Calculated properties

Sn$_2$Ta (#70)
functional: r2SCAN, harmonic, at constant volume
r2SCAN harmonic phonon heat capacity at 298 K: 72.6 J/(mol K)

ZnPdIr$_8$B$_6$ (#47)
functional: r2SCAN meta-GGA
energy above hull (E$_{hull}$): 49 meV/atom
cohesive energy per atom: 6.48 eV/atom
electronic density of states at the Fermi level N(E$_F$): 0.38 per eV per atom
band-structure Sommerfeld coefficient γ$_{band}$: 14.4 mJ/(mol K²)
density ρ: 15.89 g/cm3
ΔE$_f$ with SOC: -0.231 eV/atom

CuSbF6 (R-3)
functional: r2SCAN meta-GGA
energy above hull (E$_{hull}$): 58 meV/atom
cohesive energy per atom: 3.64 eV/atom
electronic density of states at the Fermi level N(E$_F$): 0.17 per eV per atom
band-structure Sommerfeld coefficient γ$_{band}$: 3.20 mJ/(mol K²)
density ρ: 4.18 g/cm3
ΔE$_f$ with SOC: -2.174 eV/atom

non-crystalline W-Al (29 at.% Al, balance W)
functional: r2SCAN meta-GGA
remark: a learned potential made the glass; some cells are partly ordered
S$_{vib}$ at T = 300 K: 3.99 k_B per atom
zero-point energy (ZPE): 34.2 meV/atom

Sr5(O2)(PO4)3 (P63/m)
functional: r2SCAN meta-GGA
energy above hull (E$_{hull}$): 0.0 meV/atom
cohesive energy per atom: 5.64 eV/atom
electronic density of states at the Fermi level N(E$_F$): 0.07 per eV per atom
band-structure Sommerfeld coefficient γ$_{band}$: 3.3 mJ/(mol K²)
density ρ: 4.16 g/cm3

Sn$_2$Sc$_6$O (#225)
functional: PET-OMAD-S (machine-learned potential)
min. optical phonon freq. at Γ (imag. as negative): 110.0 cm-1
directionally averaged linear coefficient of thermal expansion (CTE) at 300 K: 12.01 ppm/°C
thermodynamic Grüneisen parameter γ$_{th}$ at 300 K: 1.489
isobaric heat capacity at 300 K: 209.70 J/(mol K)
entropy at 298.15 K: 266.76 J/(mol K)

Al$_9$Pd$_2$Ba (#191)
functional: r2SCAN meta-GGA
energy above hull (E$_{hull}$): 52 meV/atom
cohesive energy per atom: 3.95 eV/atom
electronic density of states at the Fermi level N(E$_F$): 0.32 per eV per atom
band-structure Sommerfeld coefficient γ$_{band}$: 9.0 mJ/(mol K²)
density ρ: 4.22 g/cm3

Pd$_5$CaSrGe$_2$ (#123)
functional: r2SCAN meta-GGA
energy above hull (E$_{hull}$): 90 meV/atom
cohesive energy per atom: 4.22 eV/atom
electronic density of states at the Fermi level N(E$_F$): 0.45 per eV per atom
band-structure Sommerfeld coefficient γ$_{band}$: 9.63 mJ/(mol K²)
density ρ: 7.92 g/cm3

ZrNiAg2 (Cmcm)
functional: PET-MAD, harmonic, on a structure that the potential relaxed and DFT didn't
upper edge divided by lower edge of the lowest-frequency gap in the phonon spectrum computed with a machine-learning force field (1 without a gap): 1
ZPE (MLIP): 24.4 meV/atom
vibrational contribution to the entropy at T = 298 K (ML potential): 156.8 J/(mol K)

ordered Hf$_{0.5}$Zr$_{0.5}$Zn (#123)
functional: r2SCAN meta-GGA
energy above hull (E$_{hull}$): 19 meV/atom
cohesive energy per atom: 4.03 eV/atom
electronic density of states at the Fermi level N(E$_F$): 0.20 per eV per atom
band-structure Sommerfeld coefficient γ$_{band}$: 0.92 mJ/(mol K²)
density ρ: 9.24 g/cm3
ΔE$_f$ with SOC: -0.279 eV/atom

Cu$_{17}$MgLa (#160)
functional: r2SCAN meta-GGA
energy above hull (E$_{hull}$): 50 meV/atom
cohesive energy per atom: 3.81 eV/atom
electronic density of states at the Fermi level N(E$_F$): 0.31 per eV per atom
band-structure Sommerfeld coefficient γ$_{band}$: 14.1 mJ/(mol K²)
density ρ: 8.10 g/cm3

Pt$_7$Y (#225)
functional: r2SCAN meta-GGA
energy above hull (E$_{hull}$): 53 meV/atom
cohesive energy per atom: 5.99 eV/atom
electronic density of states at the Fermi level N(E$_F$): 1.08 per eV per atom
band-structure Sommerfeld coefficient γ$_{band}$: 20.48 mJ/(mol K²)
density ρ: 18.63 g/cm3
ΔE$_f$ with SOC: -0.473 eV/atom

Cs3Fe2F9 (P63/mmc)
functional: r2SCAN+U
phonon entropy S$_{ph}$(50 K): 71 J/(mol K)
phonon entropy S$_{ph}$(100 K): 175 J/(mol K)
phonon entropy S$_{ph}$(200 K): 337 J/(mol K)
phonon entropy S$_{ph}$(298 K): 454 J/(mol K)
phonon entropy S$_{ph}$(600 K): 680 J/(mol K)
phonon entropy S$_{ph}$(1000 K): 855 J/(mol K)

Au$_3$K$_3$Sb$_2$ (#166)
functional: PBEsol, harmonic, at constant volume
harmonic lattice specific heat at 298 K computed with the PBEsol functional: 196.0 J/(mol K)

RuTa$_2$ (#139)
functional: PET-OMAD-S (machine-learned potential)
min. optical phonon freq. at Γ (imag. as negative): 144.3 cm-1
directionally averaged linear coefficient of thermal expansion (CTE) at 300 K: 6.455 ppm/°C
thermodynamic Grüneisen parameter γ$_{th}$ at 300 K: 1.817
isobaric heat capacity at 300 K: 72.69 J/(mol K)
entropy at 298.15 K: 108.99 J/(mol K)

LaAu3(CN)6·3H2O (P63/mcm)
functional: r2SCAN+rVV10
heat capacity at 50 K and constant volume: 120 J/(mol K)
heat capacity at 100 K and constant volume: 217 J/(mol K)
heat capacity at 200 K and constant volume: 352 J/(mol K)
heat capacity at 298 K and constant volume: 418 J/(mol K)
heat capacity at 600 K and constant volume: 492 J/(mol K)
heat capacity at 1000 K and constant volume: 538 J/(mol K)

SnInMg (#10)
functional: r2SCAN meta-GGA
energy above hull (E$_{hull}$): 99 meV/atom
cohesive energy per atom: 2.49 eV/atom
electronic density of states at the Fermi level N(E$_F$): 0.43 per eV per atom
band-structure Sommerfeld coefficient γ$_{band}$: 3.06 mJ/(mol K²)
density ρ: 5.82 g/cm3
ΔE$_f$ with SOC: -0.032 eV/atom

AlFe$_2$ (#164)
functional: r2SCAN meta-GGA
energy above hull (E$_{hull}$): 0.0 meV/atom
cohesive energy per atom: 4.53 eV/atom
electronic density of states at the Fermi level N(E$_F$): 0.37 per eV per atom
band-structure Sommerfeld coefficient γ$_{band}$: 2.64 mJ/(mol K²)
density ρ: 6.23 g/cm3

GaPdMg$_3$ (#59)
functional: r2SCAN meta-GGA
energy above hull (E$_{hull}$): 27 meV/atom
cohesive energy per atom: 2.81 eV/atom
electronic density of states at the Fermi level N(E$_F$): 0.33 per eV per atom
band-structure Sommerfeld coefficient γ$_{band}$: 3.90 mJ/(mol K²)
density ρ: 4.42 g/cm3

CdPd$_6$V (#123)
functional: r2SCAN meta-GGA
energy above hull (E$_{hull}$): 0.0 meV/atom
cohesive energy per atom: 4.11 eV/atom
electronic density of states at the Fermi level N(E$_F$): 0.62 per eV per atom
band-structure Sommerfeld coefficient γ$_{band}$: 11.60 mJ/(mol K²)
density ρ: 10.99 g/cm3

scandium(III) sulfide (Sc$_2$S$_3$) (#62)
functional: r2SCAN meta-GGA
heat capacity at 50 K and constant volume: 21.5 J/(mol K)
heat capacity at 100 K and constant volume: 61.0 J/(mol K)
heat capacity at 200 K and constant volume: 100.0 J/(mol K)
heat capacity at 298 K and constant volume: 112.5 J/(mol K)
heat capacity at 600 K and constant volume: 121.5 J/(mol K)
heat capacity at 1000 K and constant volume: 123.5 J/(mol K)

Ge-Se-S-Sb glass (27 at.% Se, 22 at.% S and 12 at.% Sb, balance Ge)
functional: r2SCAN+rVV10
remark: a learned potential made the glass
S$_{vib}$ at T = 300 K: 4.56 k_B per atom
zero-point energy (ZPE): 29.8 meV/atom

BaNi$_2$P$_2$O$_8$ (#148)
functional: r2SCAN+U
heat capacity at 50 K and constant volume: 34 J/(mol K)
heat capacity at 100 K and constant volume: 91 J/(mol K)
heat capacity at 200 K and constant volume: 173 J/(mol K)
heat capacity at 298 K and constant volume: 221 J/(mol K)
heat capacity at 600 K and constant volume: 285 J/(mol K)
heat capacity at 1000 K and constant volume: 308 J/(mol K)

PdPtFeTa (#119)
functional: PBEsol+DMFT
coefficient of the T-linear term in the electronic heat capacity: 45.64 mJ/(mol K²)